{"compound": "antiperovskite Sr3SnO", "space_group": "Pm-3m", "method": "MACE-MPA-0+D3(BJ) (machine-learned potential)", "lowest optical phonon frequency at Γ (imaginary shown as negative) [1/cm]": 79.12}
{"compound": "Eu2Cu2SiGe", "space_group": "P-6m2", "method": "GGA-PBEsol", "lowest optical phonon frequency at Γ (imaginary shown as negative) [1/cm]": 78.48}
{"compound": "Al6P5As", "space_group": "C222", "system": "at 3 GPa", "method": "r²SCAN", "lowest optical phonon frequency at Γ (imaginary shown as negative) [1/cm]": 117.7, "Tr(κL)/3 at 300 K [W/(m·K)]": 52.61, "direction-averaged lattice contribution to the thermal conductivity at 300 K with every element isotopically pure [W/(m·K)]": 52.61}
{"compound": "CoCN2 (cobalt carbodiimide)", "space_group": "P63/mmc", "system": "-1% equibiaxial strain in (0001)", "method": "PET-OMAD-S (machine-learned potential)", "lowest optical phonon frequency at Γ (imaginary shown as negative) [1/cm]": 91.21}
{"compound": "Co4PtAl5", "space_group": "P4/mmm", "system": "+1.12% [110]/[001] shear strain", "method": "HSE06", "lowest optical phonon frequency at Γ (imaginary shown as negative) [1/cm]": 57.06}
{"compound": "Sr2Bi2Se7", "space_group": "Imma", "method": "SevenNet-0 (machine-learned potential)", "lowest optical phonon frequency at Γ (imaginary shown as negative) [1/cm]": -115.1}
{"compound": "Sc2SbTe", "space_group": "R3m", "method": "LDA", "lowest optical phonon frequency at Γ (imaginary shown as negative) [1/cm]": 112.2}
{"compound": "YScN2", "space_group": "Pmmn", "system": "+0.75% equibiaxial strain in (001)", "method": "PET-OMat-S+D3(BJ) (machine-learned potential)", "lowest optical phonon frequency at Γ (imaginary shown as negative) [1/cm]": 102.1}
{"compound": "SnGe3Si6", "space_group": "R3m", "system": "+1.2% equibiaxial strain in (0001)", "method": "MACE-MPA-0 (machine-learned potential)", "lowest optical phonon frequency at Γ (imaginary shown as negative) [1/cm]": 50.84}
{"compound": "CsCaLaCl6", "space_group": "P312", "system": "in the unit cell of CsCaLaBr6", "method": "r²SCAN", "lowest optical phonon frequency at Γ (imaginary shown as negative) [1/cm]": 25.62, "⟨ε∞⟩": 2.189, "zero-frequency electronic refractive index (directional average)": 1.480, "linear birefringence (e-ray index minus o-ray index)": -0.072}
{"compound": "Ta2Ge3", "space_group": "I4/mmm", "method": "PET-OMat-S (machine-learned potential)", "lowest optical phonon frequency at Γ (imaginary shown as negative) [1/cm]": 79.95}
{"compound": "RbKAuAs", "space_group": "P21/m", "method": "r2SCAN+D3(BJ)-ATM", "lowest optical phonon frequency at Γ (imaginary shown as negative) [1/cm]": 44.66}